First-principles data

Ti2MoWAg6Al6 in Fmmm was studied in PBEsol, where its length of lattice vector a equals 7.976 Å, its b-axis length equals 8.211 Å, its lattice parameter c equals 15.54 Å, its ρ_calc equals 7.731 g/cm3, its average nearest-neighbor distance ⟨dNN⟩ equals 2.745 Å and its minimum distance from Al to its nearest neighbors equals 2.701 Å.
Zn2Si2PAs3 in C2 was studied in r²SCAN, where its length of lattice vector a equals 12.10 Å, its b-axis length equals 5.561 Å and its lattice parameter c equals 5.541 Å.